DFT results

Crystal, Space group, Method, Result
HgNiO2, R-3m, DFT-PBEsol, conventional cell volume (hexagonal axes) 147.2 Å³; number of atoms in the cell 12; volume per atom 12.26 Å³
LaRh2Si2C, I4/mmm, hybrid DFT (HSE06), cell volume (Z = 2) 192.6 Å³
intermetallic CrNiRh, P4mm, DFT (r2SCAN), unit cell volume 75.12 Å³; number of formula units Z 2; volume per atom 12.52 Å³
zirconium aluminum carbide ZrAl4C4, P-3m1, DFT (r2SCAN), volume of the unit cell (Z = 2) 212.6 Å³; volume per atom 11.81 Å³
Hg7S5SeTe, R3m, DFT-PBEsol, "cell volume V (hexagonal axes, Z = 3) 905.5 Å³"
Ga3Al3P4Bi2, Pmm2, DFT-PBEsol, unit cell volume 281.7 Å³; number of formula units Z 1; volume per atom 23.47 Å³
Zr2Br5Cl3, P1, DFT (LDA), volume of the unit cell 281.8 Å³; number of atoms in the cell 10
intermetallic MnCoNiGa, P4_2/mmc, DFT (r2SCAN), unit-cell volume (8 atoms) 94.40 Å³